{"compound": "Pt2AgSe4", "space_group": "Fd-3m, no. 227", "method": "DFT (r2SCAN)", "density of states at the Fermi energy including spin-orbit interaction [per eV per atom]": 0.64}
{"compound": "Pd6LaSb3", "space_group": "P1, no. 1", "method": "DFT (r2SCAN)", "density of states at the Fermi energy including spin-orbit interaction [per eV per atom]": 0.45}
{"compound": "Hf2PSe2", "space_group": "R-3m", "method": "r2SCAN+rVV10", "density of states at the Fermi energy including spin-orbit interaction [per eV per atom]": 0.25}
{"compound": "Pt6MgB3", "space_group": "Cm, no. 8", "method": "DFT (r2SCAN)", "density of states at the Fermi energy including spin-orbit interaction [per eV per atom]": 0.25, "E_coh (SOC) [eV per atom]": 5.50}
{"compound": "TaMn2B4", "space_group": "Immm", "method": "DFT (r2SCAN)", "density of states at the Fermi energy including spin-orbit interaction [per eV per atom]": 0.24, "E_coh (SOC) [eV per atom]": 6.13}
{"compound": "In9GaSn2", "space_group": "Pmmm", "method": "DFT (r2SCAN)", "density of states at the Fermi energy including spin-orbit interaction [per eV per atom]": 0.41}
{"compound": "RuMnTiHf", "space_group": "F-43m, no. 216", "method": "DFT (r2SCAN)", "density of states at the Fermi energy including spin-orbit interaction [per eV per atom]": 0.69, "E_coh (SOC) [eV per atom]": 5.40}
{"compound": "TaVMo6", "space_group": "P4/mmm", "method": "DFT (r2SCAN)", "density of states at the Fermi energy including spin-orbit interaction [per eV per atom]": 0.48}
{"compound": "W2Ta3Ti2", "space_group": "C2/m, no. 12", "method": "DFT (r2SCAN)", "density of states at the Fermi energy including spin-orbit interaction [per eV per atom]": 1.15, "E_coh (SOC) [eV per atom]": 6.71}
{"compound": "TlPd5Sb", "space_group": "P4/mmm, no. 123", "method": "DFT (r2SCAN)", "density of states at the Fermi energy including spin-orbit interaction [per eV per atom]": 0.17}
{"compound": "Sr2SnSbS5", "space_group": "Cmc21", "method": "r2SCAN+rVV10", "density of states at the Fermi energy including spin-orbit interaction [per eV per atom]": 0.20}
{"compound": "La8Sb3Te4Se", "space_group": "R-3m, no. 166", "method": "r2SCAN+rVV10", "density of states at the Fermi energy including spin-orbit interaction [per eV per atom]": 0.46}
{"compound": "Mn9W2Zr", "space_group": "R-3m, no. 166", "method": "DFT (r2SCAN)", "density of states at the Fermi energy including spin-orbit interaction [per eV per atom]": 0.89, "E_coh (SOC) [eV per atom]": 4.04}
{"compound": "IrFe3Ti2", "space_group": "P63/mmc, no. 194", "method": "DFT (r2SCAN)", "density of states at the Fermi energy including spin-orbit interaction [per eV per atom]": 0.90, "E_coh (SOC) [eV per atom]": 5.27}
{"compound": "SnRhY", "space_group": "Pnma, no. 62", "method": "DFT (r2SCAN)", "density of states at the Fermi energy including spin-orbit interaction [per eV per atom]": 0.52}
{"compound": "Nb2VAu", "space_group": "P4/mmm", "method": "DFT (r2SCAN)", "density of states at the Fermi energy including spin-orbit interaction [per eV per atom]": 0.79}
{"compound": "Ir4Zr3Sc", "space_group": "Pmmm, no. 47", "method": "DFT (r2SCAN)", "density of states at the Fermi energy including spin-orbit interaction [per eV per atom]": 0.74, "E_coh (SOC) [eV per atom]": 6.70}
{"compound": "Nb2TaB4", "space_group": "Immm, no. 71", "method": "DFT (r2SCAN)", "density of states at the Fermi energy including spin-orbit interaction [per eV per atom]": 0.27, "E_coh (SOC) [eV per atom]": 7.25}
{"compound": "BiGa4Ag", "space_group": "C2/m, no. 12", "method": "DFT (r2SCAN)", "density of states at the Fermi energy including spin-orbit interaction [per eV per atom]": 0.31}
{"compound": "Y2Ru2Sn2C", "space_group": "C2/m", "method": "DFT (r2SCAN)", "density of states at the Fermi energy including spin-orbit interaction [per eV per atom]": 0.52}
{"compound": "Co2WTi3", "space_group": "P4/mmm, no. 123", "method": "DFT (r2SCAN)", "density of states at the Fermi energy including spin-orbit interaction [per eV per atom]": 0.73, "E_coh (SOC) [eV per atom]": 5.36}
{"compound": "Rh3La3Te4", "space_group": "I-43d, no. 220", "method": "DFT (r2SCAN)", "density of states at the Fermi energy including spin-orbit interaction [per eV per atom]": 1.33}
{"compound": "Sc2Ca2Sb2P", "space_group": "I4/mmm, no. 139", "method": "r2SCAN+rVV10", "density of states at the Fermi energy including spin-orbit interaction [per eV per atom]": 0.60}
{"compound": "AlPt2Sc", "space_group": "Pmmm, no. 47", "method": "DFT (r2SCAN)", "density of states at the Fermi energy including spin-orbit interaction [per eV per atom]": 0.34, "E_coh (SOC) [eV per atom]": 5.63}